compound & symmetry & theory & conduction band edge spin splitting (r2SCAN+G0W0 with SOC) [eV] & spin–orbit-corrected G₀W₀(r²SCAN) bandgap [eV] & position of the lowest empty d state relative to the CBM from r²SCAN-based G₀W₀ with spin-orbit coupling [eV] \\
\hline
CuAs2O6 & C2/m & spin-polarised G0W0 from r2SCAN (with r2SCAN+U's spin-orbit coupling added) & 0.00 & 2.53 & 0.00 \\